Calculated properties

compound, space group, method, result
Ca2CoIr2, Immm, r2SCAN meta-GGA, abs(m_spin) on Co (SOC) 1.91 Bohr magnetons
Rb2Ce2NpS6, "C2/m, #12", r2SCAN+rVV10, abs(m_spin) on Ce (SOC) 0.93 Bohr magnetons; abs(m_spin) on Np (SOC) 2.85 Bohr magnetons; spin contribution to the total magnetic moment with SOC 4.85 μB per formula unit